Calculated properties

When AgNi2IO6 (space group R3) is calculated with PBE0 (remark: not the ground state), the cell volume V (hexagonal axes, Z = 3) is 348.1 Å³. When GaAu$_{14}$Mg (space group P4/mmm, #123) is calculated with DFT (r2SCAN), the cell volume V is 277.8 Å³ and the number of atoms in the cell is 16. When Ru$_{2}$NiCuLa$_{2}$Ge$_{4}$ (space group C222, #21) is calculated with DFT (r2SCAN), the cell volume V (20 atoms) is 366.5 Å³. We ran optB86b-vdW on P (space group I4/mmm) and found that its cell volume V is 241.8 Å³, its number of atoms in the cell is 16 and its volume per atom is 15.11 Å³. We ran PET-OMat-S (machine-learned potential) on Au$_{3}$Pt$_{2}$Fe$_{4}$ (space group Imm2, #44) and found that its cell volume V is 268.5 Å³ and its number of atoms in the cell is 18. When V$_{2}$Ga$_{4}$O$_{9}$ (space group P$\bar{3}$c1, #165) is calculated with hybrid DFT (HSE06), the cell volume V is 294.3 Å³, the number of atoms in the cell is 30 and the volume per atom is 9.810 Å³. We ran DFT (r2SCAN) on NbMnNi2Sb2 (space group P-4m2) and found that its cell volume V (Z = 1) is 106.0 Å³. When SnHfSi$_{2}$O$_{8}$ (space group I$\bar{4}$m2, #119) is calculated with SevenNet-0+D3(BJ) (machine-learned potential), the cell volume V (Z = 2) is 261.5 Å³. We ran r2SCAN+D3(BJ)-ATM on barium acetylide (BaC$_{2}$) (space group C2/m, #12) and found that its cell volume V (12 atoms) is 277.9 Å³. When CdZnAsCl (space group P$\bar{6}$m2, #187) is calculated with DFT (PBEsol), the cell volume V is 97.02 Å³ and the number of formula units Z is 1. We ran DFT (r2SCAN) on Ti$_{3}$S$_{4}$ (space group Cmmm, #65) and found that its cell volume V is 239.5 Å³, its number of formula units Z is 2 and its volume per atom is 17.11 Å³. When ordered AlP$_{0.5}$As$_{0.5}$ (space group R3m, #160) is calculated with DFT (r2SCAN), the cell volume V (hexagonal axes, 12 atoms) is 259.7 Å³. We ran DFT (r2SCAN) on BeHg$_{4}$S$_{4}$Se (space group R3m, #160) and found that its cell volume V (hexagonal axes, 30 atoms) is 725.1 Å³. We ran PET-MAD-S 1.6 (machine-learned potential) on Cu$_{2}$SrGeSb$_{2}$ (space group P$\bar{3}$m1, #164) and found that its cell volume V is 135.1 Å³ and its number of atoms in the cell is 6. When TlCs$_{3}$F$_{6}$ (space group I4/mmm, #139) is calculated with DFT (r2SCAN), the cell volume V is 488.6 Å³ and the number of formula units Z is 2. When ZnEuSiS$_{4}$ (space group Ama2, #40) is calculated with DFT (PBE), the cell volume V is 640.6 Å³ and the number of formula units Z is 4. We ran DFT (PBEsol) on Mo$_{2}$WV$_{2}$C$_{5}$ (space group R$\bar{3}$m, #166) and found that its cell volume V (hexagonal axes, 30 atoms) is 289.5 Å³. We ran DFT (LDA) on BiLi$_{2}$RbBr$_{3}$Cl$_{3}$ (space group P1, #1) and found that its cell volume V is 294.9 Å³ and its number of formula units Z is 1. When Pt$_{5}$Fe$_{2}$Hf (space group I4/mmm, #139) is calculated with DFT (r2SCAN), the cell volume V is 240.8 Å³, the number of atoms in the cell is 16 and the volume per atom is 15.05 Å³. We ran optB86b-vdW on Ge$_{4}$S$_{2}$TeSe (space group Pm, #6) and found that its cell volume V is 187.2 Å³ and its number of formula units Z is 1. When Ba$_{3}$FeB$_{3}$O$_{9}$ (space group R$\bar{3}$, #148) is calculated with r2SCAN+U, the cell volume V (hexagonal axes) is 1278 Å³ and the number of formula units Z is 6. When GaAu$_{4}$ (space group I$\bar{4}$2m, #121) is calculated with DFT (PBEsol), the cell volume V (10 atoms) is 182.5 Å³. We ran DFT (PBEsol) on Au$_{3}$Ge (space group Pm$\bar{3}$m, #221) and found that its cell volume V (4 atoms) is 69.26 Å³. When Np$_{3}$Na$_{3}$GeS$_{8}$ (space group R$\bar{3}$m, #166) is calculated with DFT (r2SCAN), the cell volume V (hexagonal axes, 45 atoms) is 1099 Å³. When YSi$_{2}$TaO$_{8}$ (space group I$\bar{4}$, #82) is calculated with SevenNet-0 (machine-learned potential), the cell volume V (Z = 2) is 245.1 Å³. When PbSiSb$_{2}$ (space group R3m, #160) is calculated with DFT (LDA), the cell volume V (hexagonal axes, Z = 3) is 399.7 Å³ and the volume per atom is 33.30 Å³. We ran DFT (r2SCAN) on CoTi$_{4}$S$_{8}$ (space group C2/m, #12) (remark: doubtful) and found that its cell volume V is 459.2 Å³, its number of formula units Z is 2 and its volume per atom is 17.66 Å³. We ran DFT (PBE) on CuSb2Se4 (space group P-3m1) and found that its cell volume V is 377.2 Å³ and its number of formula units Z is 2. We ran DFT (LDA) on 2H-SnS2 (space group P-3m1) and found that its cell volume V is 65.13 Å³ and its number of formula units Z is 1. When palladium monotelluride (PdTe) (space group Fm$\bar{3}$m, #225) is calculated with hybrid DFT (HSE06), the cell volume V is 170.0 Å³ and the number of formula units Z is 4. When AgGdCl$_{4}$ (space group Pbcn, #60) is calculated with PBE+U, the cell volume V is 675.8 Å³ and the number of atoms in the cell is 24. When KLiSe (space group P4/nmm) is calculated with vdW-DF-cx, the cell volume V (Z = 2) is 146.7 Å³.